Calculated properties

compound  symmetry  case  theory  remark  formation energy per atom [eV atom⁻¹]  expt.
Co7Pd  P-6m2  -  DFT-r2SCAN  -  0.0  -
Ni3La3Ge2  Cmcm  -  DFT-r2SCAN  -  -0.6  -
LiYbCd  P-6m2  -  r2SCAN-L  doubtful: it includes the strain energy of another functional's geometry  -0.2  -
Ruddlesden–Popper V3Sr4O10  -  -  DFT-r2SCAN  -  -3.0  -
Ni4PtCo3  Cm  -  PET-OMat-S (machine-learned potential)  -  0.0  -
Rb-microcline (AlRbSi3O8)  -  -  DFT-r2SCAN  -  -3.0  -
CaFe2Cu2Al8  I4/mmm  disordered solid solution  DFT-r2SCAN  -  -0.3  -
Ta2CAs  P63/mmc  -  DFT-r2SCAN  -  -0.7  -
SiGe4  R3m  -  PET-OMat-S (machine-learned potential)  -  0.0  -
HgCl2  Pnma  -  r2SCAN+D4  -  -0.8  formation enthalpy -230.3 kJ/mol (298 K)
GaCo7  I4/mmm  -  DFT-r2SCAN  doubtful  0.0  -
ZnCd4Se3STe  C2  ordering with C2 symmetry, 50% of pairs unlike  optPBE-vdW  doubtful: it includes the strain energy of another functional's geometry  -0.6  -